First-principles data

compound, symmetry, system, functional, remark, result
AgIn3As2Se2, P-4m2, -, DFT (PBEsol), -, average volume per atom 27.8 Å³/atom
NiGa(BO3)2, P-1, -, r²SCAN+U, -, largest on-site spin moment (sphere-integrated) 1.10 Bohr magnetons
Sr2MgIr4Ga3, P-4m2, -, r2SCAN meta-GGA, -, mean net atomic charge of Sr from Bader analysis 1.40 e; mean net atomic charge of Mg from Bader analysis 1.54 e; mean net atomic charge of Ir from Bader analysis -1.39 e; mean net atomic charge of Ga from Bader analysis 0.41 e
Sr2TbRuO6, P2_1/c, -, r2SCAN meta-GGA, -, energy offset ΔE to the next same-spin valence band 0.13 eV
Ba3ZnON2, P4/mmm, -, r²SCAN + spin-orbit coupling, "The undoped crystal's own electrons and holes change the coefficient by 10 μV/K or more up to 10¹⁸ per cm³ at 600 K and up to 10¹⁹ at 900 K, and the second set's often at heavier doping and lower temperature too. Those values, of which some even have their sign reversed, hang on the gap, and on giving electrons and holes the same relaxation time. r2SCAN usually makes a gap too narrow. HSE06 gives these bands a gap of 1.21 eV", "thermopower S (undoped, a direction, 300 K) 162 μV K⁻¹; thermopower S (undoped, a direction, 600 K) 97 μV K⁻¹; thermopower S (undoped, a direction, 900 K) 61 μV K⁻¹; undoped c-axis Seebeck coefficient at 300 K -755 μV K⁻¹; undoped c-axis Seebeck coefficient at 600 K -507 μV K⁻¹; undoped c-axis Seebeck coefficient at 900 K -400 μV K⁻¹"
NaBeAs, P6_3/mmc, -, r²SCAN+rVV10, -, energy difference (half-Heusler minus reference structure) 316 meV per atom
PtAu3, C2/m, -2.4% (001) biaxial strain, HISS+SOC, -, average volume per atom 16.6 Å³/atom
Ti3MoRu2, P4/mmm, at the lattice parameters of Zr3MoRu2, DFT (PBEsol), without LO-TO splitting, highest Γ-point phonon frequency 278 cm⁻¹
Pb3MgS4, P4/mmm, +1% (001) biaxial strain, HSE06 hybrid DFT, -, theoretical band gap 0.86 eV
ZrCu2Si2, I4/mmm, -, r2SCAN meta-GGA, -, "mass per unit volume 6.399 g/cm^3; average distance from each atom to its closest neighbor 2.424 Å; lattice parameter a 3.745 Å; lattice parameter c 10.16 Å; ⟨dNN⟩ (Cu site, 4-fold coordination) 2.337 Å"
V2OF8, Cc, -, r²SCAN+U+rVV10, -, mass per unit volume 3.37 g/cm^3; signed distance to the hull of all other phases (positive above) -1 meV per atom
Y8MgS4, I4/m, -, r²SCAN+rVV10, -, electronic DOS at the Fermi energy 0.61 per eV per atom